Calculated properties

Compound, Space group, Theory, Remark, Electron effective mass [m_e]
C4H6Cl4Cu4N4, P21/c, r²SCAN+rVV10, -, 7.20
Sr4CdHgAs4, Cm, SG4, doubtful: the gap is so narrow that the bands may be inverted, 0.06